[DFT-r2SCAN] V4CrMn5 [P4/mmm, no. 123]: field gradient Vzz (Cr) = -1.69 ×10²¹ V/m², field gradient's asymmetry (Cr) = 0.00, quadrupole coupling size (Cr) = 6.14 MHz, highest NQR line (Cr) = 3.07 MHz
[DFT-r2SCAN] Ti4C2SeS [P-6m2, no. 187]: bulk modulus = 180 GPa
[DFT-r2SCAN] MgIn2TiO6 [R3] (remark: signs depend on the cell's orientation): second-harmonic coefficient (d11) = 5.16 pm/V, second-harmonic coefficient (d22) = 1.44 pm/V, second-harmonic coefficient (d31) = 0.67 pm/V, second-harmonic coefficient (d33) = -0.41 pm/V
[PET-OMAD-S (machine-learned potential)] MgAg2SnS4 [I-4] (remark: without LO-TO splitting): highest zone-center phonon frequency = 342 cm-1
[DFT-r2SCAN] ZrRhIrSn [F-43m, no. 216]: plasma frequency = 1.51 eV, rms Fermi velocity = 2.13 ×10⁵ m/s, resistivity times mean free path = 58.4 ×10⁻¹⁶ Ω m²
[DFT-HSE06] Cu_i at the In0.5Ga0.5As/InP(001) heterointerface, 1.43×10¹⁴ cm⁻²: segregation energy (from the interior of InP) = -0.02 eV, segregation energy (from the interior of In0.5Ga0.5As) = 0.11 eV, partition energy (inside In0.5Ga0.5As less inside InP) = -0.14 eV
[DFT-r2SCAN] TmZn2 [Imma]: resistivity times mean free path along worst axis = 19.1 ×10⁻¹⁶ Ω m²
[DFT-r2SCAN] Mg5Ga2As6 [Pbam, no. 55]: states at the Fermi level = 0.018 per eV per atom
[mBJ] CuPN2 [I-42d]: theoretical excess of the least direct gap over the band gap in mBJ = 0.21 eV
[r²SCAN+rVV10] Ni2Ga2Al [P-3m1, no. 164]: density of states within about 0.4 eV of the Fermi level = 0.258 states/eV per atom
[DFT-r2SCAN] Hf2V3Cr [R-3m, no. 166]: interband ε2 (3 eV) = 18, interband ε2 (5 eV) = 7.8
[r²SCAN+U] Cu3Ir4O12 [Im-3, no. 204] (remark: the magnetic order is undecided): net magnetic moment = 0.43 μB/atom
[DFT-r2SCAN] Y3Ni2Al6 [Im-3m, no. 229]: plasma frequency = 2.22 eV, rms Fermi velocity = 3.76 ×10⁵ m/s, resistivity times mean free path = 39.5 ×10⁻¹⁶ Ω m²
[DFT-HSE06] ferroelectric orthorhombic HfO2, La–Y complex (LaHf–YHf): metastable transition level above valence band (0/-1) = 1.33 eV, metastable transition level below conduction band (0/-1) = 4.76 eV, metastable transition level above valence band (-1/-2) = 0.87 eV, metastable transition level below conduction band (-1/-2) = 5.22 eV
[DFT-r2SCAN] HfNiAl [P-62m]: states at the Fermi level = 0.30 per eV per atom
[r²SCAN+U] NiCr5O9 [P-3, no. 147]: electron density of states mass = 3.6 m_e, effective density of conduction states at 300 K = 1.7e+20 per cm³, distance to the next conduction band of its spin = 2.20 eV, hole mass = 20 m_e, hole density of states mass = 22 m_e, effective density of valence states at 300 K = 2.7e+21 per cm³